orthorhombic LaTiO3 in Pnma (+0.8% uniaxial strain along [001]) was studied in GGA-PBEsol, where its density of states within about 0.4 eV of the Fermi level equals 0.462 states/eV per atom, its energy relative to the unstrained cell equals 0.365 meV/atom and its uniaxial stress, positive in tension equals 1.304 GPa.
Within r²SCAN+U, Cs3K2PuF9 in P-3m1 is found to have an electrons per atom (filled shells, Cs 5p) of 5.9, a band centre from the valence band top (filled shells, Cs 5p) of -5.82 eV, an electrons per atom (filled shells, K 3p) of 6.0, a band centre from the valence band top (filled shells, K 3p) of -10.03 eV, an electrons per atom (filled shells, Pu 6d) of 1.2 and a band centre from the valence band top (filled shells, Pu 6d) of -3.71 eV.